{"formula": "In2CuNb", "sg": "P4/mmm, #123", "xc": "DFT-r2SCAN", "Nb 4d contribution to N(EF) in states per eV per Nb atom": 0.63, "Cu 3d contribution to N(EF) in states per eV per Cu atom": 0.056, "In 5s contribution to N(EF) in states per eV per In atom": 0.005, "In 5p contribution to N(EF) in states per eV per In atom": 0.084}
{"formula": "AlGa6", "sg": "P4/mmm, #123", "xc": "DFT-r2SCAN", "Ga 4s contribution to N(EF) in states per eV per Ga atom": 0.11, "Ga 4p contribution to N(EF) in states per eV per Ga atom": 0.24, "Al 3p contribution to N(EF) in states per eV per Al atom": 0.18}